According to r²SCAN, Lu3Sc4MgIr8 (Pm-3m) has a unit cell volume (16 atoms) of 273.1 Å³ and a volume per atom of 17.07 Å³.